Formula	Symmetry	Case	Functional	Remark	Defect's donor level, below the conduction-band bottom [eV]
ordered MgSe0.75S0.25	No. 160	Ga interstitial	a hydrogen-like model (on r2SCAN+rVV10's band mass)	a hydrogen-like estimate	0.07